First-principles data

crystal; symmetry; theory; result
SrAl2TiO6; I-42m; DFT-r2SCAN; "volume of the unit cell 197.7 Å³; number of formula units Z 2; volume per atom 9.887 Å³"
C14H13N5O5; P-1, No. 2; r²SCAN+rVV10; "volume of the unit cell 704.5 Å³; number of formula units Z 2"
In5AsP2SO2; Pmm2; r²SCAN+rVV10; volume of the unit cell (11 atoms) 270.2 Å³
marcasite-type CoSb2; -; DFT-PBEsol; volume of the unit cell (6 atoms) 117.7 Å³
Sn2Cu3Si3P6; I-43m, No. 217; r²SCAN+rVV10; volume of the unit cell (56 atoms) 995.7 Å³
spinel Cr2CaO4; -; r²SCAN+rVV10; "volume of the unit cell 648.5 Å³; number of formula units Z 8; volume per atom 11.58 Å³"
H2TeO4; Pc; r²SCAN+rVV10; volume of the unit cell (14 atoms) 133.1 Å³
SnCoMn2; F-43m, No. 216; DFT-r2SCAN; "volume of the unit cell 238.8 Å³; number of formula units Z 4"